Q: What does r2SCAN give for tetragonal NaBH4 [P42/nmc, #137]?
A: The electron Fröhlich parameter αe is 3.64, the electron polaron stabilization energy is 151 meV, the electron-polaron mass m_pol is 1.3 mₑ, the hole polaron coupling constant (Froehlich alpha) is 6.80 and the mean energy of the longitudinal polar phonons is 39 meV.

Q: What does r2SCAN give for K3B6O10Cl [R3m, #160]?
A: The electron Fröhlich parameter αe is 3.02, the electron polaron stabilization energy is 176 meV, the electron-polaron mass m_pol is 1.0 mₑ, the hole polaron coupling constant (Froehlich alpha) is 17.4 and the mean energy of the longitudinal polar phonons is 56 meV.

Task: estimate the r2SCAN+rVV10 and r2SCAN result for MgSnAsP [Cc, #9].
Answer: electron Fröhlich parameter αe 0.170, electron polaron stabilization energy 6.5 meV, electron-polaron mass m_pol 0.13 mₑ, hole polaron coupling constant (Froehlich alpha) 0.311, h⁺ polaron binding energy 12 meV and mean energy of the longitudinal polar phonons 38 meV

Task: estimate the r2SCAN result for BaMg2(BO3)2 [P-1].
Answer: electron Fröhlich parameter αe 3.75, electron polaron stabilization energy 169 meV, electron-polaron mass m_pol 1.2 mₑ and mean energy of the longitudinal polar phonons 43 meV

Task: estimate the r2SCAN result for MgScGaO4 [Imma, #74].
Answer: electron Fröhlich parameter αe 1.58, electron polaron stabilization energy 135 meV, electron-polaron mass m_pol 0.61 mₑ, hole polaron coupling constant (Froehlich alpha) 3.93, h⁺ polaron binding energy 348 meV and mean energy of the longitudinal polar phonons 84 meV

Task: estimate the r2SCAN result for Er2O2(CN2) [P-3m1, #164].
Answer: electron Fröhlich parameter αe 2.14, electron polaron stabilization energy 140 meV, electron-polaron mass m_pol 1.1 mₑ and mean energy of the longitudinal polar phonons 63 meV

Q: What does r2SCAN give for BaSb2B2O7 [R32, #155]?
A: The electron Fröhlich parameter αe is 3.77, the electron polaron stabilization energy is 155 meV, the hole polaron coupling constant (Froehlich alpha) is 4.01, the h⁺ polaron binding energy is 174 meV, the hole polaron effective mass is 3.0 mₑ and the mean energy of the longitudinal polar phonons is 41 meV.

Q: What does r2SCAN give for Ba5Nb4O15 [P-3m1, #164]?
A: The electron Fröhlich parameter αe is 3.59, the electron polaron stabilization energy is 233 meV and the mean energy of the longitudinal polar phonons is 63 meV.

Q: What does r2SCAN give for Li3NbO4 [P2/c, #13]?
A: The electron Fröhlich parameter αe is 3.87, the electron polaron stabilization energy is 336 meV, the electron-polaron mass m_pol is 4.8 mₑ and the mean energy of the longitudinal polar phonons is 82 meV.

Q: What does r2SCAN give for Cu6ZrWS8 [F-43m, #216]?
A: The electron Fröhlich parameter αe is 0.349, the electron polaron stabilization energy is 12 meV, the electron-polaron mass m_pol is 2.3 mₑ, the hole polaron coupling constant (Froehlich alpha) is 0.223, the h⁺ polaron binding energy is 8.0 meV and the hole polaron effective mass is 0.96 mₑ.

Q: What does r2SCAN give for AlN [Fm-3m]?
A: The electron Fröhlich parameter αe is 1.11, the electron polaron stabilization energy is 126 meV, the electron-polaron mass m_pol is 0.51 mₑ, the hole polaron coupling constant (Froehlich alpha) is 1.76, the h⁺ polaron binding energy is 202 meV and the hole polaron effective mass is 1.5 mₑ.

Task: estimate the r2SCAN result for Sr2NBr [R-3m].
Answer: electron Fröhlich parameter αe 2.09, electron polaron stabilization energy 86 meV, electron-polaron mass m_pol 0.84 mₑ, hole polaron coupling constant (Froehlich alpha) 7.27 and mean energy of the longitudinal polar phonons 40 meV

Task: estimate the r2SCAN result for Mg2SnO4 [P4122].
Answer: electron Fröhlich parameter αe 1.41, electron polaron stabilization energy 116 meV, electron-polaron mass m_pol 0.45 mₑ, hole polaron coupling constant (Froehlich alpha) 3.85 and h⁺ polaron binding energy 327 meV

Task: estimate the r2SCAN result for In(SeO3)F [P21/m, #11].
Answer: electron Fröhlich parameter αe 2.61, electron polaron stabilization energy 137 meV, electron-polaron mass m_pol 1.1 mₑ, hole polaron coupling constant (Froehlich alpha) 4.72, h⁺ polaron binding energy 259 meV and mean energy of the longitudinal polar phonons 51 meV

Task: estimate the r2SCAN+rVV10 and r2SCAN result for ordered InAs0.5P0.5 [I-42d, #122].
Answer: electron Fröhlich parameter αe 0.077, electron polaron stabilization energy 2.8 meV, electron-polaron mass m_pol 0.044 mₑ, hole polaron coupling constant (Froehlich alpha) 0.246, h⁺ polaron binding energy 8.8 meV and hole polaron effective mass 0.45 mₑ

Q: What does r2SCAN give for Ba(BF4)2 [C2/m, #12]?
A: The electron Fröhlich parameter αe is 7.30, the hole polaron coupling constant (Froehlich alpha) is 28.4 and the mean energy of the longitudinal polar phonons is 36 meV.

Task: estimate the r2SCAN result for CoAsS [P213, #198].
Answer: electron Fröhlich parameter αe 0.359, electron polaron stabilization energy 14 meV, electron-polaron mass m_pol 4.1 mₑ, hole polaron coupling constant (Froehlich alpha) 0.131, h⁺ polaron binding energy 5.2 meV and hole polaron effective mass 0.53 mₑ

Q: What does r2SCAN+rVV10 and r2SCAN give for AlSiAsS [P3m1, #156]?
A: The electron Fröhlich parameter αe is 0.257, the electron polaron stabilization energy is 13 meV, the electron-polaron mass m_pol is 0.56 mₑ, the hole polaron coupling constant (Froehlich alpha) is 0.320, the h⁺ polaron binding energy is 16 meV and the hole polaron effective mass is 0.60 mₑ.

Q: What does r2SCAN give for Nowotny–Juza LiCdAs?
A: The electron Fröhlich parameter αe is 0.151, the electron polaron stabilization energy is 4.4 meV, the electron-polaron mass m_pol is 0.042 mₑ, the hole polaron coupling constant (Froehlich alpha) is 0.455, the h⁺ polaron binding energy is 13 meV and the hole polaron effective mass is 0.44 mₑ.

Task: estimate the r2SCAN result for Ba2ScO3F [I4mm, #107].
Answer: electron Fröhlich parameter αe 2.61, electron polaron stabilization energy 148 meV, electron-polaron mass m_pol 0.96 mₑ, hole polaron coupling constant (Froehlich alpha) 5.89 and mean energy of the longitudinal polar phonons 55 meV

Task: estimate the r2SCAN+rVV10 and r2SCAN result for CaAg2SiSe4 [I222].
Answer: electron Fröhlich parameter αe 0.998, electron polaron stabilization energy 19 meV, electron-polaron mass m_pol 0.26 mₑ, hole polaron coupling constant (Froehlich alpha) 1.23, h⁺ polaron binding energy 24 meV and hole polaron effective mass 0.41 mₑ

Q: What does r2SCAN give for BaVN2 [Cmce, #64]?
A: The electron Fröhlich parameter αe is 1.19, the electron polaron stabilization energy is 36 meV, the hole polaron coupling constant (Froehlich alpha) is 0.930, the h⁺ polaron binding energy is 28 meV, the hole polaron effective mass is 1.7 mₑ and the mean energy of the longitudinal polar phonons is 29 meV.

Task: estimate the r2SCAN+rVV10 and r2SCAN result for SrCaAuSb [F-43m, #216].
Answer: electron Fröhlich parameter αe 0.209, electron polaron stabilization energy 4.2 meV, electron-polaron mass m_pol 0.17 mₑ, hole polaron coupling constant (Froehlich alpha) 0.157, h⁺ polaron binding energy 3.1 meV and hole polaron effective mass 0.13 mₑ

Task: estimate the r2SCAN result for wurtzite-derived ZnSiN2.
Answer: electron Fröhlich parameter αe 0.740, electron polaron stabilization energy 69 meV, electron-polaron mass m_pol 0.39 mₑ, hole polaron coupling constant (Froehlich alpha) 1.75 and h⁺ polaron binding energy 167 meV

Task: estimate the r2SCAN result for ZrTi2Pt4Sb4 [I-42m, #121].
Answer: electron Fröhlich parameter αe 0.216, electron polaron stabilization energy 5.4 meV, electron-polaron mass m_pol 0.87 mₑ and mean energy of the longitudinal polar phonons 25 meV

Task: estimate the r2SCAN+rVV10 and r2SCAN result for SnSb2Se5 [P1, #1].
Answer: electron Fröhlich parameter αe 1.24, electron polaron stabilization energy 22 meV, electron-polaron mass m_pol 0.91 mₑ, hole polaron coupling constant (Froehlich alpha) 1.81, h⁺ polaron binding energy 32 meV and hole polaron effective mass 1.9 mₑ

Task: estimate the r2SCAN result for Na4P2S6 [C2/m, #12].
Answer: electron Fröhlich parameter αe 2.02, electron polaron stabilization energy 68 meV, electron-polaron mass m_pol 0.98 mₑ, hole polaron coupling constant (Froehlich alpha) 3.61, h⁺ polaron binding energy 125 meV and mean energy of the longitudinal polar phonons 33 meV

Task: estimate the r2SCAN+rVV10 and r2SCAN result for Y2TeSe2 [Immm, #71].
Answer: electron Fröhlich parameter αe 1.22, electron polaron stabilization energy 33 meV, electron-polaron mass m_pol 0.51 mₑ and mean energy of the longitudinal polar phonons 26 meV

Q: What does r2SCAN+rVV10 and r2SCAN give for Pb6LaO7Cl [C2/m, #12]?
A: The electron Fröhlich parameter αe is 1.97, the electron polaron stabilization energy is 78 meV, the electron-polaron mass m_pol is 0.83 mₑ and the mean energy of the longitudinal polar phonons is 38 meV.

Q: What does r2SCAN give for KSr(BH4)3 [Pna21]?
A: The electron Fröhlich parameter αe is 8.54, the hole polaron coupling constant (Froehlich alpha) is 11.2 and the mean energy of the longitudinal polar phonons is 32 meV.

Task: estimate the r2SCAN result for CuHg2AlS4 [I-4, #82].
Answer: electron Fröhlich parameter αe 0.505, electron polaron stabilization energy 11 meV, electron-polaron mass m_pol 0.12 mₑ, hole polaron coupling constant (Froehlich alpha) 1.35, h⁺ polaron binding energy 29 meV and mean energy of the longitudinal polar phonons 21 meV

Task: estimate the r2SCAN result for Na4TeO5 [P-1, #2].
Answer: electron Fröhlich parameter αe 3.61, electron polaron stabilization energy 151 meV, electron-polaron mass m_pol 1.0 mₑ, hole polaron coupling constant (Froehlich alpha) 18.1 and mean energy of the longitudinal polar phonons 40 meV